Computed values

Crystal & Space group & Method & Occupied Cl 3p band centre relative to the VBM [eV] \\
\hline
ZnPuCl6 & P-31m & r2SCAN+rVV10 & -1.83 \\